| crystal | space group | method | result |
|---|---|---|---|
| As3 Ge1 Ni4 Sr2 | P-4m2 | r2SCAN | magnitude of e²qQ/h at the Ge site 62.4 MHz; highest NQR transition frequency for Ge 10.4 MHz |
| Na2MnTi2Se6 | C2/m | r2SCAN | magnitude of e²qQ/h at the Mn site 5.91 MHz; highest NQR transition frequency for Mn 1.60 MHz; titanium electric field gradient (Vzz) -0.90 ×10²¹ V/m²; Ti quadrupolar asymmetry parameter ηQ 0.37; magnitude of e²qQ/h at the Ti site 5.39 MHz; highest NQR transition frequency for Ti 1.14 MHz |
| ordered Rb0.5K0.5AsS2 | C2 | r2SCAN+rVV10 | magnitude of e²qQ/h at the K site 2.13 MHz; highest NQR transition frequency for K 1.08 MHz |
| EuAg2InS4 | I-42m | r2SCAN | magnitude of e²qQ/h at the S site 14.8 MHz; highest NQR transition frequency for S 7.41 MHz |
| Bi2MgTiO6 | R3 | r2SCAN | magnitude of e²qQ/h at the Ti site 15.6 MHz; highest NQR transition frequency for Ti 3.34 MHz |
| Ba2 Bi3 O2 Sr5 | I4/mmm | r2SCAN+rVV10 | magnitude of e²qQ/h at the O site 0.397 MHz; highest NQR transition frequency for O 0.119 MHz |
| K3SbSe4 (potassium tetraselenoantimonate) | R3c | r2SCAN+rVV10 | magnitude of e²qQ/h at the Sb site 22.5 MHz; highest NQR transition frequency for Sb 6.74 MHz |
| Ag1 Mo2 O8 Rh1 | P-3m1 | r2SCAN | magnitude of e²qQ/h at the Mo site 0.648 MHz; highest NQR transition frequency for Mo 0.194 MHz |